First-principles data

- high-pressure clinoenstatite (MgSiO3), substitutional Al impurity at the Si site (AlSi), growth conditions giving the lowest defect formation energy: r2SCAN with HSE06 band edges midgap formation energy 0.14 eV
- Y2ZrN3 (C2/m, no. 12): r2SCAN formation enthalpy -1.97 eV per atom
- Ba2NF (R-3m, no. 166), positive charge carriers (holes): r2SCAN + SOC (remark: The undoped crystal's own electrons and holes change the coefficient by 10 μV/K or more up to 10¹⁹ per cm³ at 900 K, and the second set's often at heavier doping and lower temperature too. Those values, of which some even have their sign reversed, hang on the gap, and on giving electrons and holes the same relaxation time. r2SCAN usually makes a gap too narrow. HSE06 gives these bands a gap of 1.89 eV) S (600 K, doping 1e+18 cm⁻³) 851 μV/K, S (600 K, doping 1e+19 cm⁻³) 654 μV/K, S (600 K, doping 1e+20 cm⁻³) 455 μV/K, S (600 K, doping 1e+21 cm⁻³) 256 μV/K
- InGa2AlSb4 (C2, no. 5): HSE06 strong-absorption onset (α = 10 μm⁻¹) 2.018 eV, optical reflectivity at a wavelength of 589 nm 42.70 %, index of refraction n for 589 nm light 4.653, optical constant k at λ = 589 nm 0.725, index of refraction n for 193 nm light 0.914, optical constant k at λ = 193 nm 2.536
- SrLa2MgRh (P4/mmm): r2SCAN 11 component of the elastic stiffness tensor in Voigt notation 87.3 GPa, 12 component of the elastic stiffness tensor in Voigt notation 28.8 GPa, 13 component of the elastic stiffness tensor in Voigt notation 19.4 GPa, 33 component of the elastic stiffness tensor in Voigt notation 60.7 GPa, 44 component of the elastic stiffness tensor in Voigt notation 16.3 GPa, 66 component of the elastic stiffness tensor in Voigt notation 14.8 GPa
- As14Si14Te72 glass: a learned potential dens. 5.046 g/cc, number density (ρN) 28.588 atoms/nm³, ⟨CN⟩ 2.551
- HfZrCl8 (C2, no. 5), gap: HSE06, wavelength: 589, thickness: 500: r2SCAN+rVV10 with independent particles and HSE06's gap variation of the optical absorption onset with polarisation 0.06 eV, abs. coeff. (589 nm) 0.00 per μm, theoretical maximum solar cell efficiency for a film 500 nm thick 0.0 %, high-frequency dielectric constant ε∞ in the independent-particle approximation 3.82, reciprocal dispersive power 23.9
- SrAg3Ga (I4mm): r2SCAN calculated energy gap 0.00 eV
- MgPd2Sb (P4/mmm, no. 123): r2SCAN volume-specific absorption cross-section σ_abs/V of a small sphere in H₂O (400–700 nm) 23 μm²/μm³, volume-specific absorption cross-section σ_abs/V of a small sphere in H₂O (700–1350 nm) 5.6 μm²/μm³
- MnPd4PtP (P4/mmm, no. 123): r2SCAN 11 component of the elastic stiffness tensor in Voigt notation 253 GPa, 12 component of the elastic stiffness tensor in Voigt notation 170 GPa, 13 component of the elastic stiffness tensor in Voigt notation 128 GPa, 33 component of the elastic stiffness tensor in Voigt notation 279 GPa, 44 component of the elastic stiffness tensor in Voigt notation 61.2 GPa, 66 component of the elastic stiffness tensor in Voigt notation 108 GPa
- Rb2AgBiCl6 (I4/m, no. 87): r2SCAN+D3(BJ)-ATM direction-averaged hole mass mh (harmonic mean) 0.538 mₑ
- CdZnTe2(001) covered by Cu: r2SCAN with HSE06 band edges (remark: this method failed a lab check: a barrier's change between two contacts on one III–V crystal; this method failed a lab check: a barrier's change between two nitrides or other such compounds on Si or Ge) Schottky barrier height for holes 0.85 eV